First-principles data

Crystal; Space group; Method; Cell volume V (Z = 2) [Å³]
Ca2CrO3; Immm; r2SCAN+U; 153.4